Computed values

## monoclinic Ca₂CoBiO₆ (C2/m)
DFT (PBEsol) results
volume of the conventional unit cell: 237.6 Å³
number of atoms in the cell: 20
volume per atom: 11.88 Å³

## tetragonal AsPS₄ (I-4)
PET-OMAD-S (machine-learned potential) results
volume of the conventional unit cell (Z = 2): 278.7 Å³
volume per atom: 23.22 Å³